| compound | space group | method | temperature coefficient of resistivity at 300 K [% per K] | specific electrical resistance at 77 K [uOhm cm] | lowest 8 nm nanowire resistivity among the three axes at 300 K [uOhm cm] | current-weighted electron mean free path at 300 K [nm] | Drude scattering time τ at 300 K [fs] | electronic contribution to the thermal conductivity at 300 K (Wiedemann–Franz law) [W m-1 K-1] |
|---|---|---|---|---|---|---|---|---|
| HfTi2N | Cmmm | r²SCAN | 0.42 | 2.3 | 34 | 9.0 | 18 | 35 |
| In2Te | P-3m1, No. 164 | PBEsol+SOC | 0.34 | 6.2 | 43 | 7.6 | 7.0 | 27 |
| Cu5Si | P-62m, No. 189 | r²SCAN | 0.37 | 0.97 | 11 | 13 | 14 | 110 |
| SrMg | Pm-3m, No. 221 | r²SCAN | 0.35 | 3.5 | 29 | 8.2 | 12 | 39 |
| NbPdSi | Pnma, No. 62 | r²SCAN | 0.37 | 12 | 89 | 2.7 | 7.9 | 9.5 |
| SrMg2Cu2Ge2 | R-3m, No. 166 | r²SCAN | 0.36 | 3.0 | 35 | 14 | 19 | 39 |